Computed values

| compound | space group | functional | remark | result |
|---|---|---|---|---|
| CuRhSnS4 | Imma | r2SCAN | - | heat of formation -0.59 eV atom⁻¹ |
| Ba4BiAsO | I4mm | r²SCAN+rVV10 | - | compression modulus 37 GPa |
| Ag2Ga4Al3 | C2/m | r2SCAN | - | plasma energy ħω_p 6.58 eV; Fermi-surface rms average of v_F 9.99 ×10⁵ m/s; product of resistivity and mean free path 12.2 ×10⁻¹⁶ Ω m²; minimum plasma frequency 5.28 eV; ω_p,max 7.35 eV; best-axis ρλ 10.6 ×10⁻¹⁶ Ω m² |
| KMgMnCl6 | C2/c | r²SCAN+U+rVV10 shifted to the HSE06 gap | - | calculated absorption edge offset above E_g 0.08 eV; absorption threshold for vertical transitions at α = 10 μm⁻¹ 2.69 eV; α_direct at λ = 589 nm 0.027 per μm; photovoltaic efficiency limit of a 0.5 μm film from direct optical transitions 15.2 % |
| La5Zn2O2 | Ima2 | r²SCAN+rVV10 | - | modulus of elasticity in shear 18.0 GPa; tensile modulus 48.9 GPa; Poisson ratio 0.36; volumetric mass density 6.09 g cm⁻³; modulus of hydrostatic compression 59.0 GPa; elastic anisotropy (universal index) 0.69 |
| monolayer MoSe2 on Os(10-10) | - | r²SCAN+rVV10 with HSE06 band edges | this method failed a lab check: a barrier's change between two contacts, against spectra | n-type Schottky barrier height 0.829 eV; p-type Schottky barrier height 0.976 eV |
| FePd2Au3 | P-1 | r2SCAN | - | total DOS at the Fermi energy calculated with SOC 0.46 per eV per atom |
| Cs2P3 | Fmmm | r²SCAN+rVV10 shifted to the HSE06 gap | - | calculated absorption edge offset above E_g 0.46 eV; absorption threshold for vertical transitions at α = 10 μm⁻¹ 2.00 eV; α_direct at λ = 589 nm 19 per μm; photovoltaic efficiency limit of a 0.5 μm film from direct optical transitions 19.1 % |
| CsSrTlCl6 | P312 | G0W0+BSE | - | ground-state direct-exciton binding energy 2.056 eV; lowest bright exciton energy 3.783 eV; refractive index at λ = 589 nm from the Bethe–Salpeter equation 1.663 |
| Rb2HgPdI6 | I4/mmm | r²SCAN+rVV10 | - | atomic volume 40.0 Å^3/atom |
| SrRhAg | Imma | r2SCAN | - | unscreened free-electron (Drude) plasma energy 3.30 eV; minimum Drude plasma frequency over polarization directions 2.75 eV; lowest plasmon energy 21.36 eV; plasmonic figure of merit −ε′/ε″ at 633 nm 0.06; solar absorptance α_s (opaque) 42 %; fraction of daylight transmitted by a 10-nm-thick film 26 % |
| V4SiSe8 | F-43m | r2SCAN | - | vib. free energy (50 K) 34 meV atom⁻¹; vib. free energy (100 K) 31 meV atom⁻¹; vib. free energy (200 K) 14 meV atom⁻¹; vib. free energy (298 K) -14 meV atom⁻¹; vib. free energy (600 K) -142 meV atom⁻¹; vib. free energy (1000 K) -370 meV atom⁻¹ |